First-principles data

## orthorhombic HfSi$_{2}$(010)/hexagonal AlN(11-20)
r2SCAN+rVV10 results
minimum distance across the interface d$_{min}$: 2.14 Å

## tetragonal Ti$_{5}$Se$_{4}$(110)/rhombohedral InSe(0001)
r2SCAN+rVV10 results
minimum distance across the interface d$_{min}$: 2.97 Å
interface dipole potential step ΔV: -0.550 eV

## full-Heusler Co$_{2}$FeAl(100)/hexagonal ZnS(10-10) [4H polytype]
r2SCAN+rVV10 results
minimum distance across the interface d$_{min}$: 2.21 Å
interface dipole potential step ΔV: -0.26 eV

## Fe2P-type Pd$_{2}$Si(0001)/cubic CeO$_{2}$(111)
r2SCAN+rVV10 results
minimum distance across the interface d$_{min}$: 1.70 Å
interface dipole potential step ΔV: 0.02 eV

## cubic BP(110)/cubic C(110)
r2SCAN+rVV10 results
minimum distance across the interface d$_{min}$: 1.61 Å

## rhombohedral MgPdF$_{6}$(01-12)/trigonal AlPO$_{4}$(10-10)
r2SCAN+rVV10 results
minimum distance across the interface d$_{min}$: 1.76 Å
interface dipole potential step ΔV: 0.98 eV

## orthorhombic NiSi(111)/tetragonal Ba$_{2}$PbO$_{4}$(001)
r2SCAN+rVV10 results
minimum distance across the interface d$_{min}$: 1.62 Å
interface dipole potential step ΔV: 2.55 eV

## tetragonal Pb$_{2}$ZrTiO$_{6}$(100) [perovskite (110)]/stannite-type Ag$_{2}$ZnSnS$_{4}$(001)
r2SCAN+rVV10 results
minimum distance across the interface d$_{min}$: 2.23 Å

## Fm-3m HfN(100) on Fm-3m SrO(100)
r2SCAN+rVV10 results
minimum distance across the interface d$_{min}$: 2.19 Å
interface dipole potential step ΔV: 2.29 eV

## tetragonal TiAl(001)/cubic In$_{2}$O$_{3}$(110)
r2SCAN+rVV10 results
minimum distance across the interface d$_{min}$: 1.87 Å
interface dipole potential step ΔV: 0.53 eV

## orthorhombic BaAg$_{2}$(112)/orthorhombic LaYO$_{3}$(001)
r2SCAN+rVV10 results
minimum distance across the interface d$_{min}$: 2.56 Å
interface dipole potential step ΔV: 0.478 eV

## cubic CsAu(100)/orthorhombic PdP$_{2}$O$_{6}$(010)
r2SCAN+rVV10 results
minimum distance across the interface d$_{min}$: 2.81 Å